Computed values

When CrAu₁₄In (space group Amm2) is calculated with r2SCAN, the magnetization M is 0.27 μ_B/atom.
We ran r2SCAN on CrB₄ (space group Pnnm) (at T = 600 K) and found that its frequency at 50% cumulative lattice thermal conductivity is 197 1/cm and its frequency at 90% cumulative lattice thermal conductivity is 422 1/cm.
When LaYScTe₃ (space group P2₁/m) is calculated with r2SCAN+rVV10, the n(La 5d) per atom summed over filled states is 2.1, the n(La 4f) per atom summed over filled states is 0.2, the occupied La 4f band centre relative to EF is -2.16 eV, the n(Y 4d) per atom summed over filled states is 2.1, the n(Sc 3d) per atom summed over filled states is 2.0 and the occupied Sc 3d band centre relative to EF is -1.55 eV.
We ran r2SCAN + SOC on conduction electrons in huttonite (ThSiO₄) (remark: The electrons are so heavy that they may hop rather than move in bands, which the calculation assumes) and found that its thermoelectric power (TEP) at 300 K with doping of 1e+18 per cubic centimetre is -788 μV K⁻¹, its thermoelectric power (TEP) at 300 K with doping of 1e+19 per cubic centimetre is -589 μV K⁻¹, its thermoelectric power (TEP) at 300 K with doping of 1e+20 per cubic centimetre is -391 μV K⁻¹ and its thermoelectric power (TEP) at 300 K with doping of 1e+21 per cubic centimetre is -192 μV K⁻¹.
We ran r2SCAN+rVV10 on NiPo2 (space group P-3m1) and found that its zz component of the Ni electric-field-gradient tensor in its principal axis system is 1.01 ×10²¹ V/m², its Ni quadrupolar asymmetry parameter ηQ is 0.00, its unsigned quadrupole coupling constant (QCC) of Ni is 3.95 MHz, its Ni NQR frequency ν_NQR (highest line) is 1.98 MHz, its zz component of the Po electric-field-gradient tensor in its principal axis system is 23.2 ×10²¹ V/m² and its Po quadrupolar asymmetry parameter ηQ is 0.00.
We ran HSE06 on C₁₃H₁₃N₃OS (space group P2₁) and found that its calculated band-gap energy is 2.93 eV.
We ran r2SCAN+rVV10 with HSE06 band edges on the ScAl₃(111) (Pm3̄m)/Ge₂ON₂(100) (Cmc2₁) interface (remark: this method failed a lab check: a barrier's change between two metals on one substrate) and found that its n-type SBH is 1.21 eV and its p-type SBH is 3.25 eV.
We ran r2SCAN with the coupling to phonons on Sc₂BC₂ (space group I4/mmm) (spin-orbit: if heavy) and found that its Sommerfeld coefficient γ (r2SCAN, SOC-corrected where applicable) is 5.22 mJ/(mol K²).
We ran r2SCAN+rVV10 on SrAg₂Sb₂ (space group P4/nmm) and found that its Sr 4d contribution to N(EF) in states per eV per Sr atom is 0.15, its Ag 4d contribution to N(EF) in states per eV per Ag atom is 0.070, its Sb 5s contribution to N(EF) in states per eV per Sb atom is 0.032 and its Sb 5p contribution to N(EF) in states per eV per Sb atom is 0.42.
We ran r2SCAN + SOC on holes in double perovskite Ba₂InNbO₆ and found that its thermoelectric power (TEP) at 600 K with doping of 1e+18 per cubic centimetre is 823 μV K⁻¹, its thermoelectric power (TEP) at 600 K with doping of 1e+19 per cubic centimetre is 625 μV K⁻¹, its thermoelectric power (TEP) at 600 K with doping of 1e+20 per cubic centimetre is 427 μV K⁻¹ and its thermoelectric power (TEP) at 600 K with doping of 1e+21 per cubic centimetre is 231 μV K⁻¹.
When ordered Cs₀.₇₅Rb₀.₂₅Br (space group Cmmm) is calculated with r2SCAN+rVV10, the E above hull is 37 meV atom⁻¹, the cohesion energy is 3.14 eV per atom and the crystal density is 3.68 g/cc.
When Li₂CuF₄ (space group P4₁22) is calculated with r2SCAN, the E above hull is 8 meV atom⁻¹, the cohesion energy is 4.10 eV per atom and the crystal density is 3.54 g/cc.